Simulation summary

Calculations on CaB$_{2}$GeO$_{6}$ [R$\bar{3}$] with PET-OMat-S (machine-learned potential) yield a volume of the unit cell (hexagonal axes, 30 atoms) of 311.1 Å³.
With r2SCAN+rVV10, we obtain for LiCsSeCl$_{6}$ [P312] a volume of the unit cell of 275.4 Å³ and a number of atoms in the cell of 9.
Calculations on lithium lead iodide (Li$_{2}$PbI$_{4}$) [I4/mmm] with r2SCAN+rVV10 yield a volume of the unit cell of 477.8 Å³ and a number of atoms in the cell of 14.
With r2SCAN, we obtain for intermetallic V$_{6}$Mn$_{4}$CoPd [I4/mmm] (remark: doubtful) a volume of the unit cell of 324.6 Å³ and a number of atoms in the cell of 24.
Calculations on intermetallic CsAg [P2$_{1}$3] with r2SCAN yield a volume of the unit cell (Z = 4) of 364.9 Å³.
Calculations on cesium lead tin bromide (Cs$_{2}$PbSnBr$_{6}$) [P4/mmm] with SevenNet-l3i5 (machine-learned potential) yield a volume of the unit cell of 422.3 Å³, a number of formula units Z of 1 and a volume per atom of 42.23 Å³.
Calculations on SnGeBi2Te5 [P1] with PBEsol yield a volume of the unit cell (18 atoms) of 582.0 Å³.
Calculations on C49 HfSi2 [Cmcm] with SG4 yield a volume of the unit cell (Z = 4) of 190.1 Å³.
With PET-OMat-S (machine-learned potential), we obtain for lithium copper indium selenide (LiCuIn$_{2}$Se$_{4}$) [I$\bar{4}$] a volume of the unit cell of 417.2 Å³, a number of atoms in the cell of 16 and a volume per atom of 26.07 Å³.
Calculations on intermetallic YLaPdCu [F$\bar{4}$3m] with PBEsol yield a volume of the unit cell of 353.2 Å³ and a number of atoms in the cell of 16.
With r2SCAN+SOC, we obtain for Al3BN2P2 [P3m1] a volume of the unit cell of 105.0 Å³ and a number of atoms in the cell of 8.
With HSE06, we obtain for intermetallic Y$_{2}$LuAuZn$_{2}$ [P$\bar{3}$m1] a volume of the unit cell (6 atoms) of 136.1 Å³ and a volume per atom of 22.68 Å³.
Calculations on ruthenium nickel platinum phosphide (Ru$_{4}$NiPt$_{3}$P$_{4}$) [P$\bar{4}$3m] with HSEsol yield a volume of the unit cell (12 atoms) of 162.7 Å³.
Calculations on AuBO2 [C2/c] with LDA (remark: doubtful: it relaxed to a cell whose proportions differ from the given one's by over 8%) yield a volume of the unit cell (Z = 4) of 192.4 Å³.
Calculations on intermetallic TiPd [P4/nmm] with r2SCAN yield a volume of the unit cell (Z = 2) of 63.05 Å³ and a volume per atom of 15.76 Å³.
With EAM (force field), we obtain for intermetallic Mg$_{2}$NiAu$_{3}$ [R$\bar{3}$m] a volume of the unit cell (hexagonal axes, Z = 3) of 318.2 Å³ and a volume per atom of 17.68 Å³.
Calculations on TlMgO$_{6}$I [P312] with r2SCAN+rVV10 yield a volume of the unit cell (Z = 1) of 108.0 Å³ and a volume per atom of 12.00 Å³.
With PET-MAD-S 1.6 (machine-learned potential), we obtain for Ga$_{6}$P$_{3}$As$_{2}$Sb [P3m1] a volume of the unit cell of 269.2 Å³ and a number of atoms in the cell of 12.
Calculations on intermetallic Hf$_{2}$V$_{3}$Mo$_{2}$ [C2/m] with r2SCAN yield a volume of the unit cell (14 atoms) of 225.4 Å³ and a volume per atom of 16.10 Å³.
With PBEsol, we obtain for InB4N2As3 [R3m] a volume of the unit cell (hexagonal axes) of 367.4 Å³, a number of atoms in the cell of 30 and a volume per atom of 12.25 Å³.
Calculations on manganese nickel silicide (Mn$_{6}$Ni$_{16}$Si$_{7}$) [Fm$\bar{3}$m] with r2SCAN yield a volume of the unit cell (Z = 4) of 1347 Å³.
Calculations on Ag$_{2}$TeS$_{3}$ [P$\bar{1}$] with r2SCAN+rVV10 yield a volume of the unit cell of 247.4 Å³ and a number of formula units Z of 2.
Calculations on potassium indium oxide (KInO$_{2}$) [P6$_{3}$/mmc] with LDA yield a volume of the unit cell of 111.5 Å³ and a number of formula units Z of 2.
Calculations on intermetallic Zr$_{2}$NbIr$_{2}$ [Immm] with vdW-DF2 yield a volume of the unit cell of 205.6 Å³ and a number of formula units Z of 2.